barium platinum arsenide (BaPtAs) (P2<sub>1</sub>3), (110) surface, terminated by Ba over BaPtAs by r2SCAN+rVV10 → surface energy per unit area 0.9 J/m2
intermetallic NaAg<sub>4</sub>Ga<sub>2</sub> (111) surface (P4<sub>2</sub>/mnm) by r²SCAN → surface energy per unit area 0.8 J/m2
lithium scandium oxide (LiSc<sub>4</sub>O<sub>5</sub>) (I4/m), (110) surface by r²SCAN → surface energy per unit area 1.4 J/m2
Hg<sub>3</sub>SeS<sub>2</sub> (33-1) surface (Cc) by r²SCAN → surface energy per unit area 0.2 J/m2
scandium iron silicide (Sc<sub>2</sub>Fe<sub>3</sub>Si) (P6<sub>3</sub>/mmc), (11-20) surface by r²SCAN → surface energy per unit area 2.1 J/m2
scandium indium telluride (ScInTe<sub>3</sub>) (R3m), (0001) surface by r²SCAN → surface energy per unit area 0.1 J/m2
tantalum osmium antimonide (TaOsSb) (F-43m), (110) surface, film thickness 13.1 Å by LDA (remark: doubtful: it includes the strain energy of another functional's geometry) → surface energy per unit area 2.3 J/m2
2H-barium nickelate (30-31) surface (P6<sub>3</sub>/mmc), spin polarization neglected by r2SCAN+U (remark: may be polar) → surface energy per unit area 1.1 J/m2
intermetallic ScNi<sub>4</sub>Sn (100) surface (F-43m), spin polarization neglected by r²SCAN → surface energy per unit area 1.8 J/m2
Pr4SnBi2 (I-42d), (103) surface by r2SCAN+rVV10 → surface energy per unit area 1.0 J/m2
AgCuInGaTe4 (I-4), (102) surface by r2SCAN+rVV10 → surface energy per unit area 0.5 J/m2
Al<sub>5</sub>NAs<sub>4</sub> (010) surface (Cm), film thickness 3.8 Å by HISS (remark: doubtful: it includes the strain energy of another functional's geometry) → surface energy per unit area 0.6 J/m2
C<sub>2</sub>H<sub>4</sub>LiO<sub>5</sub>P (001) surface (P2<sub>1</sub>/c), terminated by H over LiO by r2SCAN+rVV10 → surface energy per unit area 0.5 J/m2
cesium calcium tin bromide (Cs<sub>2</sub>CaSnBr<sub>6</sub>) (P2<sub>1</sub>/c), (100) surface, same orientation, cut at a different position by r2SCAN+rVV10 → surface energy per unit area 0.2 J/m2
intermetallic Pr<sub>2</sub>PdZn<sub>16</sub> (0001) surface (R3m) by r²SCAN → surface energy per unit area 1.1 J/m2
YFe<sub>2</sub>BSi (100) surface (I4mm), film thickness 5.6 Å by GGA-PBEsol → surface energy per unit area 2.4 J/m2